DFT results

Within HSE, NiRu9 (P-6m2, hexagonal) is found to have a calculated band-gap energy of 0.00 eV.

Within HISS, Ru2SrSiP (I4mm, tetragonal) is found to have a calculated band-gap energy of 0.00 eV.

Within GGA-PBEsol, Fe5Al3 (Immm) is found to have a calculated band-gap energy of 0.00 eV.

Within GGA-PBEsol, ZnCd3HgTe5 (R3m, rhombohedral) is found to have a calculated band-gap energy of 0.21 eV.